First-principles data

optB86b-vdW run on Co2Si in Pnma, #62 finished: total magnetic moment per atom = 0.2 μB/atom
r2SCAN with spin–orbit coupling run on LiAsSe2 in Cc, holes (remark: The undoped crystal's own electrons and holes change the coefficient by 10 μV/K or more up to 10¹⁹ per cm³ at 900 K, and the second set's often at heavier doping and lower temperature too. Those values, of which some even have their sign reversed, hang on the gap, and on giving electrons and holes the same relaxation time. r2SCAN usually makes a gap too narrow. HSE06 gives these bands a gap of 1.21 eV) finished: maximum power factor divided by relaxation time at room temperature = 13 ×10¹⁰ W/(m K² s), maximum power factor divided by relaxation time at 600 K = 34 ×10¹⁰ W/(m K² s), maximum power factor divided by relaxation time at 900 K = 50 ×10¹⁰ W/(m K² s)
an optimally tuned hybrid with spin-orbit coupling run on ilmenite NaBiO3 in R-3, on the r2SCAN structure finished: calculated direct gap Eg^dir = 3.26 eV
r²SCAN run on Hf3PbO8 in P2, #3 finished: hole eff. mass (b direction) = 3.4 mₑ, hole mass 2° off the bc-plane normal = 3.9 mₑ, hole effective mass at 2 degrees from the crystallographic c direction = 6.3 mₑ
optB86b-vdW run on GaLuCaSi in Amm2, #38 finished: ΔEf = -0.6 eV/atom
N12 run on WAlO4 in Imm2 (remark: doubtful: it includes the strain energy of another functional's geometry) finished: ΔE relative to the Cmmm configuration = 62.69 meV/atom
r²SCAN run on K2SiAs2 in Ibam finished: ΔEf = -0.6 eV/atom
a photodiode's simulation (drift-diffusion, with HSE06's gap and AMSET on r2SCAN's bands) run on Sr3Ga2N4 in Pnna (remark: for evenly absorbed light, since the calculation absorbs none) finished: photodiode 3 dB bandwidth = 1.60 GHz, saturation current density J_sat = 1370.7 A/cm²
r2SCANh run on GaLuO3 in P6_3cm, #185 finished: static dielectric constant = 12
r²SCAN run on In2Ru2LaB in P4/mmm, #123 finished: ΔEf = -0.5 eV/atom
r²SCAN run on Sn2Ga6Mg in C2/m, #12 finished: density of states at the Fermi energy = 0.36 per eV per atom
r²SCAN run on IrZn3 in P63/mmc finished: ΔEf = -0.2 eV/atom